At the r2SCAN level, Zr2Rh (I4/mcm) shows a calculated band gap Eg of 0.0 eV. As measured, it has a band gap of 0 eV (a metal, no gap).
According to r2SCAN, rutile-type osmium(IV) oxide (remark: doubtful) has a unit-cell edge length a of 4.484 Å, a cell length c of 3.208 Å and a mean nearest-neighbour distance of 1.954 Å. Measurements on OsO2 (P42/mnm) find a = 4.519, c = 3.196 Å (rutile type).